{"compound": "Sc6O", "space_group": "P-31m", "method": "DFT-HSE06", "lowest optical phonon at the zone centre (negative if imaginary) [cm⁻¹]": 143.0}
{"compound": "tetragonal MnAl3", "space_group": "#136", "method": "PET-OMat-S (machine-learned potential)", "lowest optical phonon at the zone centre (negative if imaginary) [cm⁻¹]": 56.02}
{"compound": "tetragonal LaTi2InC", "space_group": "#123", "method": "PET-OMat-S (machine-learned potential)", "lowest optical phonon at the zone centre (negative if imaginary) [cm⁻¹]": -36.11}
{"compound": "Mg2Zn3S4Te", "space_group": "R3m", "system": "+1.5% biaxial strain in the (0001) plane", "method": "SevenNet-0 (machine-learned potential)", "lowest optical phonon at the zone centre (negative if imaginary) [cm⁻¹]": 19.96}
{"compound": "orthorhombic ScTiNO2", "space_group": "#24", "method": "MACE-MPA-0+D3(BJ) (machine-learned potential)", "lowest optical phonon at the zone centre (negative if imaginary) [cm⁻¹]": -130.1}
{"compound": "trigonal NbW3S2Se6", "space_group": "#156", "method": "rVV10", "lowest optical phonon at the zone centre (negative if imaginary) [cm⁻¹]": 14.22}
{"compound": "tetragonal PtAu4Cu5", "space_group": "#123", "method": "PET-MAD-S 1.6 (machine-learned potential)", "lowest optical phonon at the zone centre (negative if imaginary) [cm⁻¹]": 35.68}
{"compound": "cubic PbZrF6", "space_group": "#225", "method": "DFT-PBEsol", "lowest optical phonon at the zone centre (negative if imaginary) [cm⁻¹]": 20.11, "mean electronic relative permittivity": 2.262, "long-wavelength refractive index (mean over directions)": 1.504, "birefringence (extraordinary less ordinary index)": 0.000}
{"compound": "ScRu2GeP", "space_group": "I4mm", "method": "DFT-HSE06", "lowest optical phonon at the zone centre (negative if imaginary) [cm⁻¹]": 144.4}
{"compound": "Ba4Hf3O10", "space_group": "I4/mmm", "method": "MACE-MPA-0+D3(BJ) (machine-learned potential)", "lowest optical phonon at the zone centre (negative if imaginary) [cm⁻¹]": 50.93}
{"compound": "LaHfPd2", "space_group": "P4/mmm", "method": "MACE-MPA-0 (machine-learned potential)", "lowest optical phonon at the zone centre (negative if imaginary) [cm⁻¹]": 44.11}
{"compound": "trigonal In4N2PSb", "space_group": "#156", "method": "DFT-r2SCAN", "lowest optical phonon at the zone centre (negative if imaginary) [cm⁻¹]": 26.86}
{"compound": "cubic ZrRh3B", "space_group": "#221", "method": "DFT-r2SCAN", "lowest optical phonon at the zone centre (negative if imaginary) [cm⁻¹]": 123.1}
{"compound": "MgZn5S4Se2", "space_group": "P3m1", "system": "+2% biaxial strain in the (0001) plane", "method": "DFT-r2SCAN", "lowest optical phonon at the zone centre (negative if imaginary) [cm⁻¹]": 36.93, "mean electronic relative permittivity": 5.389, "long-wavelength refractive index (mean over directions)": 2.321, "birefringence (extraordinary less ordinary index)": -0.031}
{"compound": "ZnRuAs", "space_group": "P4/nmm", "method": "MACE-MPA-0 (machine-learned potential)", "lowest optical phonon at the zone centre (negative if imaginary) [cm⁻¹]": 90.14}
{"compound": "CuCNS", "space_group": "P63mc", "system": "+1% biaxial strain in the (10-10) plane", "method": "DFT-r2SCAN", "lowest optical phonon at the zone centre (negative if imaginary) [cm⁻¹]": 31.19, "mean electronic relative permittivity": 4.567, "long-wavelength refractive index (mean over directions)": 2.137}
{"compound": "orthorhombic LaScPt2", "space_group": "#38", "system": "using the LaYPt2 cell parameters", "method": "DFT-r2SCAN", "lowest optical phonon at the zone centre (negative if imaginary) [cm⁻¹]": 33.42}
{"compound": "orthorhombic LaPtAuAl5", "space_group": "#44", "method": "PET-OMat-S (machine-learned potential)", "lowest optical phonon at the zone centre (negative if imaginary) [cm⁻¹]": 54.20}
{"compound": "rhombohedral Sr2ScNbO6", "space_group": "#148", "method": "SevenNet-l3i5 (machine-learned potential)", "lowest optical phonon at the zone centre (negative if imaginary) [cm⁻¹]": -31.13}
{"compound": "LaLuAl2O6", "space_group": "P-3m1", "method": "MACE-MPA-0 (machine-learned potential)", "lowest optical phonon at the zone centre (negative if imaginary) [cm⁻¹]": 84.61}
{"compound": "Al4AsS3", "space_group": "I4/mmm", "system": "+3.6% uniaxial strain along [001]", "method": "CHGNet 0.3.0 (machine-learned potential)", "lowest optical phonon at the zone centre (negative if imaginary) [cm⁻¹]": -360.2}
{"compound": "trigonal ZrTa2Rh9", "space_group": "#164", "system": "under uniaxial strain of +1% in the [11-20] direction", "method": "DFT-r2SCAN", "lowest optical phonon at the zone centre (negative if imaginary) [cm⁻¹]": 94.50}
{"compound": "Ti5TaSb2", "space_group": "P-4m2", "method": "MACE-MPA-0 (machine-learned potential)", "lowest optical phonon at the zone centre (negative if imaginary) [cm⁻¹]": 91.93}
{"compound": "Sc5SbP4", "space_group": "Immm", "method": "MACE-MPA-0 (machine-learned potential)", "lowest optical phonon at the zone centre (negative if imaginary) [cm⁻¹]": 83.22}